Simulation summary

Formula	Space group	Theory	Result
Ag5CuSn2	Pm	PET-MAD-S 1.6 (machine-learned potential)	unit cell volume 144.6 Å³; number of formula units Z 1
rutile tin(IV) oxide	P42/mnm, No. 136	PBEsol+D3	conventional cell volume (Z = 2) 74.69 Å³; volume per atom 12.45 Å³
NiAg	Cmmm, No. 65	PBEsol	volume of the conventional unit cell 54.67 Å³; number of formula units Z 2; volume per atom 13.67 Å³
Rb3CrS4	Cmc21, No. 36	r²SCAN	conventional cell volume 997.8 Å³; number of atoms in the cell 32
SrFe2Si2	Fddd	r²SCAN	cell volume V (40 atoms) 720.4 Å³
WGa31Sb8As24	Cm, No. 8	r2SCAN+rVV10	cell volume 3075 Å³; number of formula units Z 2
Pb2PtMoF12	C2/m	PBE	cell volume (Z = 2) 499.1 Å³
NaLi3CrSbO6	C2, No. 5	r2SCAN+U	unit cell volume 234.5 Å³; number of formula units Z 2